DFT results

YbMn4Cm3O12 [Pm] was studied in r2SCAN+U, where its theoretical band gap Eg of the nonmetallic spin channel equals 3.23 eV.
ScPaMoO6 [P-31c] was studied in r2SCAN, where its theoretical band gap Eg of the nonmetallic spin channel equals 2.95 eV.
Cs2Rb(CO3)2 [C2/m, #12] was studied in r2SCAN, where its theoretical band gap Eg of the nonmetallic spin channel equals 5.52 eV.